Na2LiF3 in Immm, #71
functional: r2SCAN
ΔEf: -3.0 eV/atom

CaBeSbH in P3m1
functional: HSE06
ΔEf: -0.6 eV/atom

L21 GdAg2In
functional: r2SCAN
ΔEf: -0.4 eV/atom

Ca2ScIrO6 in P21/c, #14
functional: r2SCAN
ΔEf: -2.6 eV/atom

MgCdZn2S4 in I-42m
functional: PET-OMAD-S (machine-learned potential)
ΔEf: -0.9 eV/atom

Tc2ZnSi3 in P4/nmm, #129
functional: r2SCAN
ΔEf: -0.4 eV/atom

NiRh5Zn4 in P4/mmm, #123
functional: r2SCAN
ΔEf: -0.3 eV/atom

Ag2CuSbS4 in I-4, #82
functional: r2SCAN
ΔEf: -0.2 eV/atom

La4RuAu3 in P4/mmm, #123
functional: r2SCAN
ΔEf: -0.7 eV/atom

Hf3RhMn2Al3 in P-62m, #189
functional: MACE-MPA-0 (machine-learned potential)
remark: doubtful: it relaxed to a cell whose proportions differ from the given one's by over 8%
ΔEf: -0.5 eV/atom

cubic perovskite KZnF3
functional: PBEsol
ΔEf: -2.6 eV/atom

Ga7NP3As3 in R3m, #160
functional: HSE06
remark: doubtful: it includes the strain energy of another functional's geometry
ΔEf: -0.4 eV/atom

ZnSnBi2 in I-42d, #122
functional: r²SCAN+SOC
ΔEf: 0.1 eV/atom

SrC2 in Cmcm, #63
functional: r2SCAN
ΔEf: 0.0 eV/atom
experimental value: SrC2 (tetragonal, I4/mmm): formation enthalpy = -84 kJ/mol, or -0.29 eV/atom

1T-CrTe2
functional: r²SCAN+rVV10
ΔEf: -0.4 eV/atom

MnRhNiAl in Pmmm, #47
functional: LDA
ΔEf: -0.4 eV/atom